Simulation summary

Within HISS, CsHfTe2 [R3m, No. 160] is found to have a conventional cell volume (hexagonal axes) of 405.9 Å³ and a number of formula units Z of 3. Mg2SnSiO6 [C2/m, No. 12] was studied in PET-OMAD-S (machine-learned potential), where its conventional cell volume (20 atoms) equals 190.8 Å³. Within r²SCAN+rVV10, PbFCl-type EuOCl is found to have a conventional cell volume (6 atoms) of 104.8 Å³. K2CuFeBr6 [P4/mmm, No. 123] was studied in AM05, where its conventional cell volume equals 276.3 Å³ and its number of atoms in the cell equals 10.